Computed values

Within r2SCAN, Ga2Sr3N4 (space group C2/c, no. 15) is found to have a magnetic moment per formula unit of 0.00 μB.
Within r²SCAN+D4, Al2C (space group R-3m, no. 166) is found to have a magnetic moment per formula unit of 0.00 μB.
CoNiF4 (space group P21/c) was studied in PBEsol, where its magnetic moment per formula unit equals 0.00 μB.
BiRa2O3I (space group P21, no. 4) was studied in r²SCAN+rVV10, where its magnetic moment per formula unit equals 0.00 μB.
Fe3Cu5S7 (space group R3, no. 146) was studied in r2SCAN, where its magnetic moment per formula unit equals 0.00 μB.
Ca4SbPO (space group I4mm, no. 107) was studied in r2SCAN, where its magnetic moment per formula unit equals 0.00 μB.
Within r2SCAN, Y3ZrCo8 (space group R3m) is found to have a magnetic moment per formula unit of 7.50 μB.
AlRuCoTa (space group F-43m, no. 216) was studied in r2SCAN, where its magnetic moment per formula unit equals 0.00 μB.
VMoZn4 (space group F-43m) was studied in r2SCAN, where its magnetic moment per formula unit equals 0.02 μB.
Within r2SCAN, LiFeP (space group P4/nmm) is found to have a magnetic moment per formula unit of 0.00 μB.
Within r²SCAN+U, FeK3F6 (space group Fm-3m, no. 225) is found to have a magnetic moment per formula unit of 0.00 μB.
Within r2SCAN, In5RuEu (space group P4/mmm, no. 123) is found to have a magnetic moment per formula unit of 0.00 μB.
Within r²SCAN+rVV10, Ga2CuNb (space group P4/mmm, no. 123) is found to have a magnetic moment per formula unit of 0.00 μB.
Within BEEF-vdW, CuCo3Ru (space group R3m, no. 160) (remark: another spin order may be lower) is found to have a magnetic moment per formula unit of 4.72 μB.
Within r²SCAN0, double perovskite WNiBa2O6 (remark: in its own antiferromagnetic order) is found to have a magnetic moment per formula unit of 0.00 μB.
NiCoO2 (space group C2/m, no. 12) was studied in PBE, where its magnetic moment per formula unit equals 0.00 μB.
Within r2SCAN, CsCl-type AlY is found to have a magnetic moment per formula unit of 0.00 μB.
CoKCsBr4 (space group P21/m, no. 11) was studied in r²SCAN+U+rVV10, where its magnetic moment per formula unit equals 0.00 μB.
Within r²SCAN+rVV10, TaHgS2 (space group R-3m, no. 166) is found to have a magnetic moment per formula unit of 0.00 μB.
Within r²SCAN+D3(BJ)-ATM, Al2RuTi (space group Fm-3m, no. 225) (remark: another spin order may be lower) is found to have a magnetic moment per formula unit of 0.58 μB.
Within PBE+U, Co3MnGe2O8 (space group Imma, no. 74) (remark: another spin order may be lower) is found to have a magnetic moment per formula unit of 2.00 μB.
Zn12Fe (space group Im-3, no. 204) was studied in PBEsol (remark: another spin order may be lower), where its magnetic moment per formula unit equals 1.64 μB.
Ni5CaAs2 (space group Immm, no. 71) was studied in r2SCAN (remark: the magnetic order is undecided), where its magnetic moment per formula unit equals 0.90 μB.
Within r2SCAN, RhIr4 (space group Immm) is found to have a magnetic moment per formula unit of 0.00 μB.